r2SCAN meta-GGA gives Sc9Al3O2 in P-3m1 a principal EFG component Vzz at the O site of 0.00 ×10²¹ V/m².
r²SCAN with HSE06 band edges gives a crystalline TaTc gate electrode on a-Al₂O₃ (remark: a learned potential made the glass; doubtful) a Schottky barrier height for holes of 4.005 eV.
r²SCAN + spin-orbit coupling gives Na₃TeO₃F₃ in R3 a SOC-corrected r2SCAN band gap of 3.36 eV.
r2SCAN meta-GGA gives Tl₂Lu₃Cu₅S₈ in Cm a formation energy relative to the convex hull of 0.0 meV atom⁻¹, a cohesive energy of the solid of 4.53 eV/atom, a calculated density of 7.09 g cm⁻³ and a spin-orbit-corrected formation energy per atom of -1.163 eV/atom.
DFT (PBEsol) predicts that MgZnCd₅Te₇ in Cm has a cell volume per atom of 33 Å^3/atom.
r²SCAN + spin-orbit coupling predicts that conduction electrons in AuAsO₄ in C2/c has a peak thermoelectric power factor per relaxation time at 300 K of 13 ×10¹⁰ W/(m K² s), a peak thermoelectric power factor per relaxation time at 600 K of 18 ×10¹⁰ W/(m K² s) and a peak thermoelectric power factor per relaxation time at 900 K of 18 ×10¹⁰ W/(m K² s).
r2SCAN meta-GGA predicts that BaMn2N2 in I4/mmm has an E_hull (compound itself excluded from the hull) of 12 meV atom⁻¹.
HSE06 hybrid DFT predicts that La₈Ga₇SbO₂₄ in P1̄ has a calculated density of 7.07 g cm⁻³ and an E_hull (compound itself excluded from the hull) of 88 meV atom⁻¹.